Simulation summary

Bi4GeS7(0 1 0) (space group #8), Bi4GeS7 termination above Bi4GeS7, from the bulk band edges by HSE06 => surface electron affinity (EA) 3.91 eV
BaP4O11 (space group #14) by r2SCAN => C44 17.6 GPa, C55 13.2 GPa, C66 16.9 GPa, C15 -5.0 GPa, C25 -6.1 GPa, C35 -9.9 GPa